PBEsol+DMFT at 600 K with a fixed double counting, paramagnetic gives Ni2Pd2Au in I4/mmm (double counting: fixed, kelvin: 600) a gap in the paramagnetic DMFT spectral function of 0.0 eV, a maximum single-axis long-lived local moment of the paramagnetic phase from DMFT of 0.64 Bohr magnetons and a largest DMFT instantaneous on-site magnetic moment (z component) of 1.05 Bohr magnetons. r²SCAN gives SnPd4La2P3 in P-4m2 a real relative permittivity (n² − k²) at 633 nm of 3.8 and an imaginary part of the dielectric function at 633 nm of 15.